NaYSeS (Cm, No. 8) by PBEsol -> unit cell volume 564.1 Å³, number of atoms in the cell 24
stannite-type CuZn2InSe4 by HSE06 -> volume of the unit cell (Z = 2) 384.3 Å³
Nb2AlC (R3m, No. 160) by HSE06 -> unit-cell volume (hexagonal axes) 172.6 Å³, number of atoms in the cell 12
Na3NbO8 (I-42m, No. 121) by PBEsol -> unit cell volume 298.8 Å³, number of atoms in the cell 24, volume per atom 12.45 Å³
CoFeAl4 (P4/mmm, No. 123) by PBEsol -> volume of the unit cell 75.13 Å³, number of formula units Z 1
Hf2SnS3Se3 (P3m1) by r2SCAN+D3(BJ) -> unit cell volume 215.5 Å³, number of formula units Z 1
Zr5Ge3 (P6_3/mcm, No. 193) by SCAN -> unit cell volume 315.4 Å³, number of formula units Z 2
NiCu3 (Cmmm, No. 65) by PBE -> unit cell volume (Z = 2) 93.59 Å³
Pt3AgCd2 (P4/mmm, No. 123) by r2SCAN -> volume of the unit cell 100.8 Å³, number of formula units Z 1
Y3Mg2Pd3 (Cmcm) by r2SCAN -> unit cell volume 710.4 Å³, number of atoms in the cell 32, volume per atom 22.20 Å³
Ba2Sr3O5 (Cmcm, No. 63) by r2SCAN -> cell volume 1476 Å³, number of atoms in the cell 80
Cu2ZnGeSe2S2 (C2, No. 5) by LDA -> cell volume (16 atoms) 307.2 Å³
KHTe (P2_1/m, No. 11) by vdW-DF3-opt2 -> cell volume (Z = 2) 176.7 Å³
Cu2Zn2Ge3I12 (P-1, No. 2) by r2SCAN+rVV10 -> unit cell volume 645.1 Å³, number of formula units Z 1
Hf5S8Se2 (C2/m, No. 12) by PET-MAD-S 1.6+D3(BJ) (machine-learned potential) -> unit-cell volume 688.5 Å³, number of formula units Z 2
YZnNS (R-3m, No. 166) by LDA -> unit cell volume (hexagonal axes) 394.5 Å³, number of atoms in the cell 24
Ag2TeO3 (P21/c) by r2SCAN -> unit cell volume 367.0 Å³, number of formula units Z 4
MgSiAs2 (Pna2_1, No. 33) by PET-MAD-S 1.6 (machine-learned potential) -> unit cell volume 377.2 Å³, number of atoms in the cell 16
VZr2CN2 (Imm2) by HSE06 -> unit cell volume 133.4 Å³, number of atoms in the cell 12
LiO (Pnma, No. 62) by r2SCAN+rVV10 -> volume of the conventional unit cell 127.3 Å³, number of atoms in the cell 16, volume per atom 7.957 Å³
Cs2GdAgCl6 (Fm-3m) by PBE+U -> unit cell volume (Z = 4) 1297 Å³, volume per atom 32.43 Å³
TeSe2 (C2, No. 5) by LDA (remark: doubtful: it relaxed to a cell whose proportions differ from the given one's by over 8%) -> unit-cell volume (6 atoms) 151.8 Å³
WAs (Pnma) by CHGNet 0.3.0 (machine-learned potential) -> cell volume V (Z = 4) 133.4 Å³
Heusler LuPd2Pb by r2SCAN -> cell volume 309.3 Å³, number of atoms in the cell 16, volume per atom 19.33 Å³
ZrMo2O8 (C2/c) by vdW-DF3-opt2 -> unit cell volume 554.0 Å³, number of atoms in the cell 44
YAl3C3 (R3m, No. 160) by r2SCAN -> volume of the conventional unit cell (hexagonal axes) 526.7 Å³, number of atoms in the cell 42
FeS2O7 (C2, No. 5) by r2SCAN+U -> volume of the conventional unit cell 250.6 Å³, number of atoms in the cell 20
BaAg2SiTe3Se (Cm, No. 8) by PBEsol -> cell volume (Z = 2) 469.4 Å³, volume per atom 29.34 Å³
Na2AlMoF6 (I4/mmm, No. 139) by r2SCAN+U -> cell volume 309.6 Å³, number of atoms in the cell 20, volume per atom 15.48 Å³
Ni3Ga2S2 (R-3m, No. 166) by r2SCAN -> cell volume (hexagonal axes, 21 atoms) 296.9 Å³
La4InSbS9 (P41212) by LDA -> unit cell volume 2822 Å³, number of formula units Z 8
Ag2TcF6 (P-3m1, No. 164) by PBEsol -> unit cell volume 113.8 Å³, number of atoms in the cell 9